Calculated properties

Q: What does r2SCAN give for BiAuOS in P21?
A: The elastic constant (C44) is 2.6 GPa, the elastic constant (C55) is 5.1 GPa, the elastic constant (C66) is 22.5 GPa, the elastic constant (C15) is -1.9 GPa, the elastic constant (C25) is -2.6 GPa and the elastic constant (C35) is -2.3 GPa.

Q: What does r2SCAN give for Ir3Fe2 in R-3m, rhombohedral?
A: The elastic constant (C11) is 509 GPa, the elastic constant (C12) is 159 GPa, the elastic constant (C13) is 157 GPa, the elastic constant (C33) is 512 GPa, the elastic constant (C44) is 109 GPa and the elastic constant (C14) is -33.9 GPa.

Q: What does r2SCAN give for Pd3IrSc2Si4 in P-4m2, tetragonal?
A: The elastic constant (C11) is 223 GPa, the elastic constant (C12) is 122 GPa, the elastic constant (C13) is 142 GPa, the elastic constant (C33) is 219 GPa, the elastic constant (C44) is 47.0 GPa and the elastic constant (C66) is 94.6 GPa.

Task: estimate the r2SCAN+rVV10 result for C18H38Cl4CrO4Zn2 in P-1, triclinic.
Answer: elastic constant (C44) 5.7 GPa, elastic constant (C55) 7.0 GPa, elastic constant (C66) 9.7 GPa, elastic constant (C14) -1.1 GPa, elastic constant (C15) 0.4 GPa and elastic constant (C16) 3.7 GPa

Q: What does r2SCAN give for In3Zr2Hf in Cmmm, orthorhombic?
A: The elastic constant (C11) is 152 GPa, the elastic constant (C12) is 82.8 GPa, the elastic constant (C13) is 75.8 GPa, the elastic constant (C22) is 152 GPa, the elastic constant (C23) is 75.0 GPa and the elastic constant (C33) is 153 GPa.

Q: What does r2SCAN give for Ba3Ti2O7 in Fmm2?
A: The elastic constant (C11) is 219 GPa, the elastic constant (C12) is 76.1 GPa, the elastic constant (C13) is 9.9 GPa, the elastic constant (C22) is 204 GPa, the elastic constant (C23) is 74.3 GPa and the elastic constant (C33) is 186 GPa.

Q: What does r2SCAN give for Ca2MgCu2 in C2/c?
A: The elastic constant (C11) is 65.0 GPa, the elastic constant (C12) is 23.1 GPa, the elastic constant (C13) is 36.0 GPa, the elastic constant (C22) is 64.4 GPa, the elastic constant (C23) is 30.7 GPa and the elastic constant (C33) is 69.3 GPa.

Task: estimate the r2SCAN result for Al2Ga3Sr3 in Cmcm, orthorhombic.
Answer: elastic constant (C11) 82.1 GPa, elastic constant (C12) 32.0 GPa, elastic constant (C13) 23.7 GPa, elastic constant (C22) 73.2 GPa, elastic constant (C23) 16.1 GPa and elastic constant (C33) 88.0 GPa

Task: estimate the r2SCAN result for AlAg2La3 in P4/mmm, tetragonal.
Answer: elastic constant (C11) 68.6 GPa, elastic constant (C12) 41.5 GPa, elastic constant (C13) 46.0 GPa, elastic constant (C33) 70.6 GPa, elastic constant (C44) 26.4 GPa and elastic constant (C66) 33.0 GPa

Task: estimate the r2SCAN result for La2CoRu in P21/m.
Answer: elastic constant (C44) 6.2 GPa, elastic constant (C55) 17.0 GPa, elastic constant (C66) 14.2 GPa, elastic constant (C15) 9.3 GPa, elastic constant (C25) -1.0 GPa and elastic constant (C35) 1.3 GPa

Q: What does r2SCAN give for Zn2Pd3Sc4 in C2/m, monoclinic?
A: The elastic constant (C44) is 37.2 GPa, the elastic constant (C55) is 26.0 GPa, the elastic constant (C66) is 48.1 GPa, the elastic constant (C15) is -0.4 GPa, the elastic constant (C25) is -5.2 GPa and the elastic constant (C35) is -5.5 GPa.

Task: estimate the r2SCAN+rVV10 result for SnZnAg2Te3S in Cm, monoclinic.
Answer: elastic constant (C46) -0.5 GPa

Q: What does r2SCAN give for MnMg4N4 in P-1, triclinic?
A: The elastic constant (C44) is 48.3 GPa, the elastic constant (C55) is 53.5 GPa, the elastic constant (C66) is 75.6 GPa, the elastic constant (C14) is -6.9 GPa, the elastic constant (C15) is -9.1 GPa and the elastic constant (C16) is -8.4 GPa.

Q: What does r2SCAN give for PtCo8Zr3 in R3m, rhombohedral?
A: The elastic constant (C11) is 257 GPa, the elastic constant (C12) is 141 GPa, the elastic constant (C13) is 124 GPa, the elastic constant (C33) is 293 GPa, the elastic constant (C44) is 52.7 GPa and the elastic constant (C14) is -0.7 GPa.

Task: estimate the r2SCAN+rVV10 result for InMgSb in Pnma, orthorhombic.
Answer: elastic constant (C44) 32.3 GPa, elastic constant (C55) 21.5 GPa and elastic constant (C66) 23.2 GPa

Task: estimate the r2SCAN+rVV10 result for C3H10N9NaO5 in Pc.
Answer: elastic constant (C44) 7.1 GPa, elastic constant (C55) 18.4 GPa, elastic constant (C66) 4.9 GPa, elastic constant (C15) -1.7 GPa, elastic constant (C25) -0.8 GPa and elastic constant (C35) -3.0 GPa

Task: estimate the r2SCAN+U result for W2O13P3 in P-1, triclinic.
Answer: elastic constant (C45) -0.1 GPa, elastic constant (C46) 2.1 GPa and elastic constant (C56) 0.1 GPa

Task: estimate the r2SCAN result for CuPt4Fe3 in P4/mmm, tetragonal.
Answer: elastic constant (C11) 361 GPa, elastic constant (C12) 108 GPa, elastic constant (C13) 180 GPa, elastic constant (C33) 288 GPa, elastic constant (C44) 103 GPa and elastic constant (C66) 50.7 GPa

Task: estimate the r2SCAN result for LaCa2Si4 in Immm, orthorhombic.
Answer: elastic constant (C11) 153 GPa, elastic constant (C12) 42.3 GPa, elastic constant (C13) 30.8 GPa, elastic constant (C22) 121 GPa, elastic constant (C23) 32.6 GPa and elastic constant (C33) 136 GPa

Task: estimate the r2SCAN result for ScSrSi4N7 in P6_3mc, hexagonal.
Answer: elastic constant (C11) 377 GPa, elastic constant (C12) 115 GPa, elastic constant (C13) 94.9 GPa, elastic constant (C33) 408 GPa and elastic constant (C44) 123 GPa

Task: estimate the r2SCAN result for La2SiO7C in P-1, triclinic.
Answer: elastic constant (C24) 1.7 GPa, elastic constant (C25) -4.1 GPa, elastic constant (C26) 9.9 GPa, elastic constant (C34) 18.7 GPa, elastic constant (C35) -1.6 GPa and elastic constant (C36) 1.4 GPa

Task: estimate the r2SCAN result for Fe2ScLaGe2C in Cm, monoclinic.
Answer: elastic constant (C44) 74.8 GPa, elastic constant (C55) 48.4 GPa, elastic constant (C66) 51.8 GPa, elastic constant (C15) 11.3 GPa, elastic constant (C25) 7.6 GPa and elastic constant (C35) -17.0 GPa

Q: What does r2SCAN give for Hf6MnSn2 in P-62m?
A: The elastic constant (C11) is 197 GPa, the elastic constant (C12) is 76.8 GPa, the elastic constant (C13) is 100 GPa, the elastic constant (C33) is 106 GPa and the elastic constant (C44) is 85.1 GPa.

Task: estimate the r2SCAN result for AuHf4C2Sb in P-6m2, hexagonal.
Answer: elastic constant (C11) 242 GPa, elastic constant (C12) 117 GPa, elastic constant (C13) 110 GPa and elastic constant (C33) 282 GPa

Task: estimate the r2SCAN result for SrCaAuAl in Amm2.
Answer: elastic constant (C44) 19.1 GPa, elastic constant (C55) 17.2 GPa and elastic constant (C66) 20.0 GPa

Q: What does r2SCAN give for K8Cr4UO18(NO3)2 in P-1?
A: The elastic constant (C45) is 0.3 GPa, the elastic constant (C46) is 0.9 GPa and the elastic constant (C56) is -1.2 GPa.

Task: estimate the r2SCAN result for wurtzite-stannite ZnCu2SiSe4.
Answer: elastic constant (C44) 26.9 GPa, elastic constant (C55) 26.4 GPa and elastic constant (C66) 29.3 GPa

Q: What does r2SCAN give for TaAlO4 in I4_1/a, tetragonal?
A: The elastic constant (C11) is 517 GPa, the elastic constant (C12) is 187 GPa, the elastic constant (C13) is 153 GPa, the elastic constant (C33) is 348 GPa, the elastic constant (C44) is 65.7 GPa and the elastic constant (C66) is 49.7 GPa.

Q: What does r2SCAN+U give for Cr2Cu3O8 in P-1, triclinic?
A: The elastic constant (C45) is -7.5 GPa, the elastic constant (C46) is -0.5 GPa and the elastic constant (C56) is -3.9 GPa.

Task: estimate the r2SCAN result for Au2MoTi2 in Cmmm, orthorhombic (remark: elastically unstable).
Answer: elastic constant (C11) 224 GPa, elastic constant (C12) 131 GPa, elastic constant (C13) 112 GPa, elastic constant (C22) 241 GPa, elastic constant (C23) 93.3 GPa and elastic constant (C33) 221 GPa

Task: estimate the r2SCAN result for CuRh2B in Cmcm, orthorhombic.
Answer: elastic constant (C11) 294 GPa, elastic constant (C12) 194 GPa, elastic constant (C13) 173 GPa, elastic constant (C22) 265 GPa, elastic constant (C23) 180 GPa and elastic constant (C33) 429 GPa

Q: What does r2SCAN+U+rVV10 give for TiGe2F8 in C2/m, monoclinic (remark: elastically unstable)?
A: The elastic constant (C11) is 55.9 GPa, the elastic constant (C12) is 2.8 GPa, the elastic constant (C13) is 16.3 GPa, the elastic constant (C22) is 127 GPa, the elastic constant (C23) is 14.1 GPa and the elastic constant (C33) is 32.5 GPa.